Computed values

Formula; Space group; Functional; Result
CdSrSi; P6_3/mmc, hexagonal; r²SCAN; "λ_dip (reflectance) 400 nm; reflectance at the dip 36 %"
YFe2Si3; Cmcm; r²SCAN; "AFM ordering temperature (TN) 556 K; mean-field ordering temperature 988 K; Curie–Weiss temperature 803 K; magnon bandwidth 668 meV"
CaZn2P2(0001) covered by ScAl3C3(0001); -; r²SCAN+rVV10 with HSE06 band edges; "ΔEv (ScAl3C3 relative to CaZn2P2) 0.0693 eV; ΔEc (ScAl3C3 relative to CaZn2P2) -0.697 eV"
Hf2Ti6N8Te; Cmmm; r²SCAN; "calculated density 6.50 g/cm3; energy relative to the most stable decomposition products 90 meV per atom; cohesive energy Ec 6.56 eV/atom; DOS at the Fermi level 0.30 per eV per atom"